r²SCAN+rVV10 and r²SCAN gives MoW2Te2Se4 in P3m1 a ⟨ħω_LO⟩ of 31 meV.
r2SCAN meta-GGA gives Y4N2Se2S in C2/m a ⟨ħω_LO⟩ of 44 meV.
r²SCAN+rVV10 and r²SCAN gives ScBiTe3 in R3m a ⟨ħω_LO⟩ of 16 meV.
r2SCAN meta-GGA predicts that GaZnON in Pmc21 has a ⟨ħω_LO⟩ of 72 meV.